{"formula": "Pt3CoGe2Si2", "sg": "No. 6", "xc": "DFT-PBEsol", "volume of the unit cell (8 atoms) [Å³]": 117.1}
{"formula": "La4P3Te", "sg": "No. 221", "xc": "DFT (LDA)", "volume of the unit cell (Z = 1) [Å³]": 221.5, "volume per atom [Å³]": 27.69}
{"formula": "GaTi4C3 MAX phase", "xc": "DFT-r2SCAN", "volume of the unit cell (Z = 2) [Å³]": 190.4}
{"formula": "Ho5Mn3Ga2", "sg": "I213", "xc": "DFT-PBE", "volume of the unit cell (Z = 4) [Å³]": 884.8}
{"formula": "Sr2SeS", "sg": "No. 160", "xc": "r2SCAN+rVV10", "volume of the unit cell (hexagonal axes) [Å³]": 347.5, "number of formula units Z": 3}
{"formula": "Al4CuAg2Ir", "sg": "No. 156", "xc": "DFT-PBEsol", "volume of the unit cell [Å³]": 124.6, "number of formula units Z": 1}
{"formula": "Al6GaNP6", "sg": "No. 8", "xc": "MACE-MPA-0 (machine-learned potential)", "volume of the unit cell [Å³]": 531.8, "number of atoms in the cell": 28}
{"formula": "BaIr2Ni", "sg": "R3m", "xc": "DFT-r2SCAN", "volume of the unit cell (hexagonal axes) [Å³]": 270.7, "number of atoms in the cell": 12, "volume per atom [Å³]": 22.56}
{"formula": "Mg2Sn3Ge3O8", "sg": "Pm", "xc": "SevenNet-l3i5 (machine-learned potential)", "volume of the unit cell [Å³]": 240.2, "number of formula units Z": 1, "volume per atom [Å³]": 15.01}
{"formula": "CuAg2SbSe4", "sg": "No. 82", "xc": "r2SCAN+rVV10", "volume of the unit cell (Z = 2) [Å³]": 406.2}
{"formula": "magnesium metasilicate post-perovskite", "xc": "PET-MAD-S 1.6 (machine-learned potential)", "volume of the unit cell (20 atoms) [Å³]": 162.5}
{"formula": "ZrHfAs3Se", "sg": "No. 99", "xc": "PET-OMat-S (machine-learned potential)", "volume of the unit cell [Å³]": 117.0, "number of formula units Z": 1, "volume per atom [Å³]": 19.50}
{"formula": "SrCd3F8", "sg": "Pm-3m", "xc": "DFT-PBE", "volume of the unit cell [Å³]": 173.9, "number of formula units Z": 1}
{"formula": "PtZr2HfS8", "sg": "No. 10", "xc": "rev-vdW-DF2", "volume of the unit cell (Z = 1) [Å³]": 253.1}
{"formula": "AlAu7Ag4", "sg": "No. 164", "xc": "DFT-r2SCAN", "volume of the unit cell [Å³]": 207.1, "number of formula units Z": 1, "volume per atom [Å³]": 17.26}
{"formula": "LiCaBi", "sg": "Pnma", "xc": "DFT-HSE06", "volume of the unit cell (12 atoms) [Å³]": 312.1, "volume per atom [Å³]": 26.01}
{"formula": "diantimony trisulfide", "sg": "No. 12", "xc": "PBE+D3(BJ)", "volume of the unit cell (20 atoms) [Å³]": 478.3, "volume per atom [Å³]": 23.91}
{"formula": "HAlO2", "sg": "Pnnm", "xc": "PBE+D3(BJ)", "volume of the unit cell (8 atoms) [Å³]": 55.72}
{"formula": "NaPb", "sg": "P4/mmm", "xc": "optB88-vdW", "volume of the unit cell [Å³]": 57.37, "number of formula units Z": 1, "volume per atom [Å³]": 28.69}
{"formula": "FeNb4Si", "sg": "No. 124", "xc": "DFT-r2SCAN", "volume of the unit cell (12 atoms) [Å³]": 194.2}
{"formula": "Ca2ScAg3", "sg": "P4/mmm", "xc": "WC", "volume of the unit cell (Z = 1) [Å³]": 134.5}
{"formula": "IrNi", "sg": "No. 123", "xc": "SevenNet-l3i5 (machine-learned potential)", "volume of the unit cell [Å³]": 25.37, "number of formula units Z": 1, "volume per atom [Å³]": 12.69}
{"formula": "Ga2CoIr", "sg": "No. 123", "xc": "PET-OMat-S (machine-learned potential)", "volume of the unit cell (Z = 1) [Å³]": 52.59}
{"formula": "CeCaCsF6", "sg": "No. 216", "xc": "r2SCAN+U", "volume of the unit cell [Å³]": 762.1, "number of atoms in the cell": 36, "volume per atom [Å³]": 21.17}
{"formula": "Zn3STe2", "sg": "No. 44", "xc": "DFT-PBEsol", "volume of the unit cell (12 atoms) [Å³]": 297.1, "volume per atom [Å³]": 24.75}
{"formula": "L10 MnIr", "sg": "P4/mmm", "xc": "DFT-PBE", "volume of the unit cell [Å³]": 26.78, "number of atoms in the cell": 2}
{"formula": "titanium tin carbide", "sg": "No. 160", "xc": "DFT-HSE06", "volume of the unit cell (hexagonal axes, 12 atoms) [Å³]": 176.2}
{"formula": "CrMn2Sr5O10", "sg": "No. 139", "xc": "PBE+U", "volume of the unit cell [Å³]": 500.4, "number of formula units Z": 2}
{"formula": "ZrNbW4Cr2N4", "sg": "I4mm", "xc": "DFT-PBEsol", "volume of the unit cell (24 atoms) [Å³]": 277.4}
{"formula": "Rb2Ni3Ge5O14", "sg": "P-1", "xc": "PBE+U", "volume of the unit cell (24 atoms) [Å³]": 329.3}
{"formula": "Fe4Ca3Si4", "sg": "No. 217", "xc": "DFT-r2SCAN", "volume of the unit cell (Z = 2) [Å³]": 393.1, "volume per atom [Å³]": 17.87}
{"formula": "Pt3Ni7", "sg": "Pmm2", "xc": "PET-OMat-S (machine-learned potential)", "volume of the unit cell [Å³]": 123.9, "number of formula units Z": 1}